* a-Ge27Se73: r²SCAN+rVV10 (remark: a learned potential made the glass) vibrational entropy at 300 K 4.83 k_B per atom, zero-point energy 28.5 meV/atom
* amorphous Ge8S83Se9: r²SCAN+rVV10 (remark: a learned potential made the glass) vibrational entropy at 300 K 4.01 k_B per atom, zero-point energy 41.4 meV/atom